{"formula": "LiCuO", "sg": "P42/ncm", "xc": "r2SCAN+rVV10", "net magnetic moment [μB per formula unit]": 0.00}